Calculated properties

When VRh3Al2 [P4/mmm] is calculated with r2SCAN (remark: metallic, and in good metals electrons carry most of the heat), the ratio of bulk to shear moduli (K/G) is 1.93, the longitudinal speed of sound is 6.51 km s⁻¹, the shear wave velocity is 3.61 km s⁻¹, the average sound velocity is 4.02 km s⁻¹, the Debye temperature θ_D is 504 K and the minimum lattice thermal conductivity is 1.4 W/m·K.